Computed values

HSE06 hybrid DFT predicts that Zr<sub>8</sub>O<sub>2</sub>N<sub>3</sub> [#166] has a net magnetic moment of 0.00 μB/formula unit.
r2SCAN+U gives the calcium nickel manganese oxide Ca<sub>3</sub>NiMnO<sub>6</sub> [#167] (remark: the magnetic order is undecided) a net magnetic moment of 1.00 μB/formula unit.
r2SCAN meta-GGA predicts that the scandium iridium sulfide Sc<sub>7</sub>Ir<sub>2</sub>S<sub>2</sub> [#44] has a net magnetic moment of 0.00 μB/formula unit.
r2SCAN+rVV10 predicts that Ca<sub>2</sub>Mg<sub>2</sub>As<sub>2</sub>O [#139] has a net magnetic moment of 0.00 μB/formula unit.
r2SCAN meta-GGA gives intermetallic MnIr<sub>2</sub>Pt [#123] a net magnetic moment of 0.00 μB/formula unit.
DFT (PBE) predicts that the calcium yttrium indium telluride CaYInTe<sub>3</sub> [#44] has a net magnetic moment of 0.00 μB/formula unit.
r2SCAN meta-GGA gives NaYb(CO3)2 [Pmc21] a net magnetic moment of 0.00 μB/formula unit.
r2SCAN meta-GGA predicts that the strontium cobalt oxide Sr<sub>3</sub>CoO<sub>6</sub> [#12] (remark: another spin order may be lower) has a net magnetic moment of 3.0 μB/formula unit.